{"compound": "Zr3NbMn4", "space_group": "Pmmm", "method": "MACE-MPA-0 (machine-learned potential)", "unit cell volume [Å³]": 127.6, "number of formula units Z": 1}